crystal; symmetry; method; result
Ga₆Zn₅; C2/m, no. 12; DFT (r2SCAN); "unscreened intraband plasma energy 6.20 eV; smallest principal Drude plasma energy ħω_p 5.42 eV; lowest-energy plasmon 13.43 eV; Q_LSP (−ε′/ε″) at 633 nm 0.62; solar-weighted absorptance of an optically thick sample 22 %; light transmittance τv of a 10 nm layer 8 %"
Bi₂Sr₃Tl; Immm, no. 71; r2SCAN+rVV10; "unscreened intraband plasma energy 1.96 eV; smallest principal Drude plasma energy ħω_p 0.54 eV; lowest-energy plasmon 11.11 eV; interband threshold energy Eib 0.34 eV; solar-weighted absorptance of an optically thick sample 55 %; light transmittance τv of a 10 nm layer 22 %"
BaIn₆Pd₄; P-6m2, no. 187; DFT (r2SCAN); "unscreened intraband plasma energy 4.89 eV; smallest principal Drude plasma energy ħω_p 3.94 eV; lowest-energy plasmon 11.02 eV; Q_LSP (−ε′/ε″) at 633 nm 0.90; solar-weighted absorptance of an optically thick sample 30 %; light transmittance τv of a 10 nm layer 33 %"
Mg4Ag5Zn; P4/mmm; DFT (r2SCAN); "unscreened intraband plasma energy 8.18 eV; smallest principal Drude plasma energy ħω_p 7.74 eV; lowest-energy plasmon 8.05 eV; Q_LSP (−ε′/ε″) at 633 nm 0.45; solar-weighted absorptance of an optically thick sample 19 %; light transmittance τv of a 10 nm layer 22 %"
SrZn₅; Cmcm, no. 63; DFT (r2SCAN); "unscreened intraband plasma energy 4.61 eV; smallest principal Drude plasma energy ħω_p 4.25 eV; lowest-energy plasmon 11.26 eV; solar-weighted absorptance of an optically thick sample 37 %; light transmittance τv of a 10 nm layer 16 %; hyperbolic bandwidth 0.00 eV"
CsCl-type AsNp; -; DFT (r2SCAN); "unscreened intraband plasma energy 4.06 eV; lowest-energy plasmon 15.77 eV; solar-weighted absorptance of an optically thick sample 50 %; light transmittance τv of a 10 nm layer 28 %; mean imaginary part of the interband dielectric function from 800 to 2500 nm 23"
C14 MoBe2; P63/mmc; DFT (r2SCAN); "unscreened intraband plasma energy 3.81 eV; smallest principal Drude plasma energy ħω_p 3.38 eV; lowest-energy plasmon 8.02 eV; Q_LSP (−ε′/ε″) at 633 nm 0.06; solar-weighted absorptance of an optically thick sample 39 %; light transmittance τv of a 10 nm layer 16 %"
O₈W₃; Cmmm, no. 65; r2SCAN+U; "unscreened intraband plasma energy 3.08 eV; smallest principal Drude plasma energy ħω_p 1.11 eV; lowest-energy plasmon 1.94 eV; interband threshold energy Eib 3.20 eV; above-plasmon transparency window width 1.25 eV; solar-weighted absorptance of an optically thick sample 69 %"
SrRh2SnBi; P4/nmm; DFT (r2SCAN); "unscreened intraband plasma energy 3.82 eV; smallest principal Drude plasma energy ħω_p 2.92 eV; lowest-energy plasmon 11.45 eV; Q_LSP (−ε′/ε″) at 633 nm 0.25; solar-weighted absorptance of an optically thick sample 41 %; light transmittance τv of a 10 nm layer 38 %"
AgAu₄Si₃Sr₂; P-4m2, no. 115; DFT (r2SCAN); "unscreened intraband plasma energy 4.72 eV; smallest principal Drude plasma energy ħω_p 4.12 eV; lowest-energy plasmon 12.73 eV; Q_LSP (−ε′/ε″) at 633 nm 0.22; solar-weighted absorptance of an optically thick sample 40 %; light transmittance τv of a 10 nm layer 28 %"
Au₂Cu₆Ga; C2/m, no. 12; DFT (r2SCAN); "unscreened intraband plasma energy 6.42 eV; smallest principal Drude plasma energy ħω_p 5.75 eV; Q_LSP (−ε′/ε″) at 633 nm 1.1; solar-weighted absorptance of an optically thick sample 25 %; light transmittance τv of a 10 nm layer 31 %; hyperbolic bandwidth 0.00 eV"
Ca₂Cu₂LaSi₄Zn₂; Immm, no. 71; DFT (r2SCAN); "unscreened intraband plasma energy 3.07 eV; smallest principal Drude plasma energy ħω_p 2.22 eV; lowest-energy plasmon 14.02 eV; solar-weighted absorptance of an optically thick sample 51 %; light transmittance τv of a 10 nm layer 31 %; hyperbolic bandwidth 0.00 eV"
C₄SbTi₆; Cmcm, no. 63; DFT (r2SCAN); "unscreened intraband plasma energy 2.63 eV; smallest principal Drude plasma energy ħω_p 2.01 eV; lowest-energy plasmon 20.54 eV; solar-weighted absorptance of an optically thick sample 49 %; light transmittance τv of a 10 nm layer 26 %; hyperbolic bandwidth 0.00 eV"
Ni₂Se₆Ta₉; P-62m, no. 189; DFT (r2SCAN); "unscreened intraband plasma energy 1.37 eV; smallest principal Drude plasma energy ħω_p 0.58 eV; lowest-energy plasmon 20.73 eV; solar-weighted absorptance of an optically thick sample 51 %; light transmittance τv of a 10 nm layer 30 %; hyperbolic bandwidth 0.00 eV"
Hf₂Nb₃P₂; C2/m, no. 12; DFT (r2SCAN); "unscreened intraband plasma energy 3.34 eV; lowest-energy plasmon 20.07 eV; solar-weighted absorptance of an optically thick sample 44 %; light transmittance τv of a 10 nm layer 22 %; hyperbolic bandwidth 0.00 eV; mean imaginary part of the interband dielectric function from 800 to 2500 nm 39"
AgCoLa₃; C2/m, no. 12; DFT (r2SCAN); "unscreened intraband plasma energy 2.13 eV; smallest principal Drude plasma energy ħω_p 1.88 eV; lowest-energy plasmon 9.96 eV; Q_LSP (−ε′/ε″) at 633 nm 0.27; solar-weighted absorptance of an optically thick sample 38 %; light transmittance τv of a 10 nm layer 23 %"
AlLa₆Mg₅; Cmmm, no. 65; DFT (r2SCAN); "unscreened intraband plasma energy 2.42 eV; smallest principal Drude plasma energy ħω_p 2.05 eV; lowest-energy plasmon 10.78 eV; Q_LSP (−ε′/ε″) at 633 nm 0.39; solar-weighted absorptance of an optically thick sample 40 %; light transmittance τv of a 10 nm layer 26 %"
BaCu2Ag; R-3m; DFT (r2SCAN); "unscreened intraband plasma energy 4.36 eV; smallest principal Drude plasma energy ħω_p 2.73 eV; lowest-energy plasmon 6.80 eV; Q_LSP (−ε′/ε″) at 633 nm 0.74; solar-weighted absorptance of an optically thick sample 39 %; light transmittance τv of a 10 nm layer 48 %"
LaRuIrGe2; I-4m2; DFT (r2SCAN); "unscreened intraband plasma energy 4.12 eV; smallest principal Drude plasma energy ħω_p 3.18 eV; lowest-energy plasmon 14.76 eV; solar-weighted absorptance of an optically thick sample 51 %; light transmittance τv of a 10 nm layer 28 %; hyperbolic bandwidth 0.00 eV"
Sr2PdAu4Ga3; P-4m2; DFT (r2SCAN); "unscreened intraband plasma energy 5.11 eV; smallest principal Drude plasma energy ħω_p 4.10 eV; lowest-energy plasmon 11.33 eV; Q_LSP (−ε′/ε″) at 633 nm 0.69; solar-weighted absorptance of an optically thick sample 31 %; light transmittance τv of a 10 nm layer 31 %"
Ag5SbSe5; C2/m; DFT (r2SCAN); "unscreened intraband plasma energy 3.16 eV; smallest principal Drude plasma energy ħω_p 2.33 eV; lowest-energy plasmon 15.24 eV; solar-weighted absorptance of an optically thick sample 56 %; light transmittance τv of a 10 nm layer 40 %; hyperbolic bandwidth 0.00 eV"
Au₂BaSr₂; P4/mbm, no. 127; DFT (r2SCAN); "unscreened intraband plasma energy 2.11 eV; lowest-energy plasmon 7.98 eV; Q_LSP (−ε′/ε″) at 633 nm 0.79; solar-weighted absorptance of an optically thick sample 40 %; light transmittance τv of a 10 nm layer 49 %; hyperbolic bandwidth 0.00 eV"
CoRh₂Sc₃; P4/mmm, no. 123; DFT (r2SCAN); "unscreened intraband plasma energy 3.98 eV; smallest principal Drude plasma energy ħω_p 3.82 eV; lowest-energy plasmon 11.60 eV; Q_LSP (−ε′/ε″) at 633 nm 0.22; solar-weighted absorptance of an optically thick sample 44 %; light transmittance τv of a 10 nm layer 38 %"
Al₂VW₅; P-4m2, no. 115; DFT (r2SCAN); "unscreened intraband plasma energy 3.51 eV; smallest principal Drude plasma energy ħω_p 3.45 eV; lowest-energy plasmon 22.29 eV; solar-weighted absorptance of an optically thick sample 41 %; light transmittance τv of a 10 nm layer 15 %; hyperbolic bandwidth 0.00 eV"
MnRuTaTi; P4mm, no. 99; DFT (r2SCAN); "unscreened intraband plasma energy 3.83 eV; smallest principal Drude plasma energy ħω_p 3.41 eV; lowest-energy plasmon 15.69 eV; solar-weighted absorptance of an optically thick sample 44 %; light transmittance τv of a 10 nm layer 10 %; hyperbolic bandwidth 0.00 eV"
BiHf₅; Cmmm, no. 65; DFT (r2SCAN); "unscreened intraband plasma energy 2.85 eV; smallest principal Drude plasma energy ħω_p 2.52 eV; lowest-energy plasmon 17.03 eV; solar-weighted absorptance of an optically thick sample 44 %; light transmittance τv of a 10 nm layer 24 %; hyperbolic bandwidth 0.00 eV"
CaMg2Sn2; P4/nmm; DFT (r2SCAN); "unscreened intraband plasma energy 4.26 eV; smallest principal Drude plasma energy ħω_p 0.80 eV; lowest-energy plasmon 12.02 eV; solar-weighted absorptance of an optically thick sample 46 %; light transmittance τv of a 10 nm layer 17 %; hyperbolic bandwidth 0.74 eV"
CMnSc₂Sn; P4/mmm, no. 123; DFT (r2SCAN); "unscreened intraband plasma energy 1.82 eV; lowest-energy plasmon 15.73 eV; solar-weighted absorptance of an optically thick sample 51 %; light transmittance τv of a 10 nm layer 31 %; mean imaginary part of the interband dielectric function from 800 to 2500 nm 29"
MnN; F-43m; DFT (r2SCAN); "unscreened intraband plasma energy 4.22 eV; lowest-energy plasmon 10.07 eV; solar-weighted absorptance of an optically thick sample 46 %; light transmittance τv of a 10 nm layer 32 %; mean imaginary part of the interband dielectric function from 800 to 2500 nm 23"
Au₂CaGe; Pnma, no. 62; DFT (r2SCAN); "unscreened intraband plasma energy 3.90 eV; smallest principal Drude plasma energy ħω_p 3.39 eV; lowest-energy plasmon 12.32 eV; solar-weighted absorptance of an optically thick sample 41 %; light transmittance τv of a 10 nm layer 32 %; hyperbolic bandwidth 0.00 eV"
Au₂BaGa₂Sn; P-3m1, no. 164; DFT (r2SCAN); "unscreened intraband plasma energy 5.38 eV; smallest principal Drude plasma energy ħω_p 2.76 eV; lowest-energy plasmon 11.32 eV; Q_LSP (−ε′/ε″) at 633 nm 0.70; solar-weighted absorptance of an optically thick sample 32 %"
CaPd3Ga2; P6/mmm; DFT (r2SCAN); "unscreened intraband plasma energy 5.17 eV; smallest principal Drude plasma energy ħω_p 2.57 eV; lowest-energy plasmon 12.33 eV; Q_LSP (−ε′/ε″) at 633 nm 0.76; solar-weighted absorptance of an optically thick sample 35 %; light transmittance τv of a 10 nm layer 37 %"